{"formula": "LuAgTe2", "sg": "P3m1", "xc": "r²SCANh", "conventional cell volume [Å³]": 124.1, "number of atoms in the cell": 4, "volume per atom [Å³]": 31.02}
{"formula": "hexagonal B4Rh6Y", "sg": "No. 187", "xc": "DFT-r2SCAN", "unit cell volume [Å³]": 130.9, "number of formula units Z": 1}
{"formula": "CdSc2S4", "sg": "Ama2", "xc": "DFT (LDA)", "cell volume [Å³]": 593.8, "number of formula units Z": 4}
{"formula": "tetragonal AuCo2Hf", "sg": "No. 123", "xc": "PET-OMat-S (machine-learned potential)", "unit-cell volume [Å³]": 57.61, "number of formula units Z": 1}
{"formula": "Ga3Al2P3As2", "sg": "R3m", "xc": "DFT-PBEsol", "cell volume V (hexagonal axes) [Å³]": 636.4, "number of atoms in the cell": 30}
{"formula": "GaPt7", "sg": "Fm-3m", "xc": "PET-OMat-S (machine-learned potential)", "cell volume V [Å³]": 495.8, "number of formula units Z": 4}
{"formula": "Li3Fe2O5", "sg": "C2", "xc": "r²SCAN+U", "cell volume V (40 atoms) [Å³]": 349.2, "volume per atom [Å³]": 8.730}
{"formula": "stishovite (silica)", "sg": "No. 136", "xc": "optB88-vdW", "cell volume (6 atoms) [Å³]": 48.67}
{"formula": "MgCd2HgSSe3", "sg": "Pm", "xc": "DFT-PBEsol", "volume of the unit cell (8 atoms) [Å³]": 215.0, "volume per atom [Å³]": 26.88}
{"formula": "triclinic IrRh2S8", "sg": "No. 2", "xc": "PET-MAD-S 1.6 (machine-learned potential)", "cell volume [Å³]": 182.9, "number of atoms in the cell": 11}
{"formula": "tetragonal Ag2Zn", "sg": "No. 139", "xc": "DFT-r2SCAN", "cell volume (6 atoms) [Å³]": 96.78, "volume per atom [Å³]": 16.13}
{"formula": "BaFBr", "sg": "Pnma", "xc": "DFT-PBEsol", "volume of the conventional unit cell [Å³]": 366.3, "number of atoms in the cell": 12, "volume per atom [Å³]": 30.52}
{"formula": "orthorhombic CuLa2Si2Zn", "sg": "No. 38", "xc": "SevenNet-l3i5 (machine-learned potential)", "unit cell volume [Å³]": 265.9, "number of atoms in the cell": 12}
{"formula": "trigonal As4Ba3I4P2", "sg": "No. 156", "xc": "AM05", "remark": "doubtful: it relaxed to a cell whose proportions differ from the given one's by over 8%", "cell volume V [Å³]": 456.5, "number of formula units Z": 1}
{"formula": "monoclinic Ge2Te3", "sg": "No. 15", "xc": "r²SCAN+rVV10", "unit cell volume [Å³]": 1322, "number of formula units Z": 8}
{"formula": "orthorhombic Mg2RhSc", "sg": "No. 63", "xc": "DFT-r2SCAN", "unit cell volume (Z = 4) [Å³]": 313.9}
{"formula": "trigonal CdHgSe8Zn6", "sg": "No. 156", "xc": "Stillinger-Weber (force field)", "unit cell volume (16 atoms) [Å³]": 383.5}
{"formula": "SrHg", "sg": "Pm-3m", "xc": "DFT-PBEsol", "conventional cell volume [Å³]": 60.25, "number of formula units Z": 1}
{"formula": "ZrNbTe4", "sg": "P2/m", "xc": "r²SCAN+rVV10", "volume of the unit cell [Å³]": 172.1, "number of atoms in the cell": 6, "volume per atom [Å³]": 28.68}
{"formula": "Co3RhSi8", "sg": "P422", "xc": "DFT-HSE06", "unit cell volume [Å³]": 147.0, "number of atoms in the cell": 12}
{"formula": "CaNi2Si2", "sg": "I4/mmm", "xc": "PET-OMat-S (machine-learned potential)", "unit cell volume (Z = 2) [Å³]": 153.2, "volume per atom [Å³]": 15.32}
{"formula": "trigonal SbSe", "sg": "No. 164", "xc": "HSE06+D3(BJ)", "unit cell volume [Å³]": 311.7, "number of formula units Z": 6}
{"formula": "monoclinic Ge7Sn", "sg": "No. 8", "xc": "SevenNet-0 (machine-learned potential)", "unit cell volume [Å³]": 405.4, "number of formula units Z": 2}
{"formula": "rhombohedral As2B4GaN3", "sg": "No. 160", "xc": "DFT-PBEsol", "unit-cell volume (hexagonal axes) [Å³]": 302.7, "number of formula units Z": 3}
{"formula": "tetragonal KNb2O6Sr", "sg": "No. 123", "xc": "DFT-r2SCAN", "unit cell volume [Å³]": 129.4, "number of atoms in the cell": 10, "volume per atom [Å³]": 12.94}
{"formula": "rhombohedral CNTaV", "sg": "No. 160", "xc": "SevenNet-l3i5 (machine-learned potential)", "conventional cell volume (hexagonal axes, Z = 3) [Å³]": 121.7}
{"formula": "PdAsS", "sg": "P213", "xc": "DFT-r2SCAN", "conventional cell volume [Å³]": 215.3, "number of atoms in the cell": 12}
{"formula": "W7Ni", "sg": "I4/mmm", "xc": "EAM (force field)", "volume of the unit cell (16 atoms) [Å³]": 248.1, "volume per atom [Å³]": 15.51}
{"formula": "tetragonal Al3SbTe2", "sg": "No. 139", "xc": "PET-OMAD-S (machine-learned potential)", "unit cell volume [Å³]": 283.1, "number of formula units Z": 2}
{"formula": "monoclinic CaGe4O9", "sg": "No. 5", "xc": "vdW-DF3-opt1", "cell volume V [Å³]": 337.8, "number of formula units Z": 2, "volume per atom [Å³]": 12.06}
{"formula": "orthorhombic Mo3V", "sg": "No. 71", "xc": "PET-MAD-S 1.6 (machine-learned potential)", "unit cell volume [Å³]": 120.6, "number of atoms in the cell": 8}
{"formula": "monoclinic In2S5Sb2Te", "sg": "No. 8", "xc": "DFT (LDA)", "volume of the unit cell (20 atoms) [Å³]": 481.1, "volume per atom [Å³]": 24.06}